compound, symmetry, case, theory, remark, result
orthorhombic Zr₁₂CdTlC₆Te₄, "Amm2, No. 38", -, DFT-r2SCAN, -, mass density 7.56 g/cm^3; decomposition energy (negative if stable) 32 meV/atom; cohesive energy 6.16 eV atom⁻¹; total density of states (TDOS) at EF 0.34 per eV per atom
monoclinic Rh₂NiSe₆, "C2/m, No. 12", -, DFT-PBEsol, -, mass density 7.442 g/cm^3; nearest-neighbor distance averaged over all atoms 2.427 Å; unit-cell parameter a 18.35 Å; cell parameter along the b axis 3.684 Å; unit cell dimension c 4.875 Å; cell angle beta (conventional cell) 90.41 degrees
cubic ZnMn₂S₄, "Fd3̄m, No. 227", -, DFT-r2SCAN, -, mass density 3.90 g/cm^3; decomposition energy (negative if stable) 39 meV/atom; cohesive energy 3.72 eV atom⁻¹; total density of states (TDOS) at EF 0.43 per eV per atom
a-(Ti₀.₈₅Hf₀.₁₅)O₂, -, -, r2SCAN+rVV10, a learned potential made the glass, ρ 4.77 g/cm^3
monoclinic La₄Al₂O₉, "P2₁/c, No. 14", non-spin-polarized, DFT-r2SCAN, -, mass density 5.28 g/cm^3; cohesive energy 6.86 eV atom⁻¹
monoclinic Cu₂NiSiO₅, "C2/c, No. 15", -, r2SCAN+U, -, mass density 5.14 g/cm^3; decomposition energy (negative if stable) 243 meV/atom; total density of states (TDOS) at EF 0.23 per eV per atom
rhombohedral Co₁₂Rh₁₃H₇, "R3̄m, No. 166", -, DFT-r2SCAN, -, mass density 10.30 g/cm^3; decomposition energy (negative if stable) 93 meV/atom; cohesive energy 4.43 eV atom⁻¹; total density of states (TDOS) at EF 0.70 per eV per atom
trigonal Mg₁₀(CN₂)₉BrCl, "P3m1, No. 156", -, r2SCAN+rVV10, -, mass density 2.61 g/cm^3; decomposition energy (negative if stable) 22 meV/atom; cohesive energy 5.39 eV atom⁻¹